First-principles data

| crystal | symmetry | method | volume of the unit cell [Å³] | number of atoms in the cell |
|---|---|---|---|---|
| CsCl-type MgRh | Pm-3m | AM05 | 29.50 | 2 |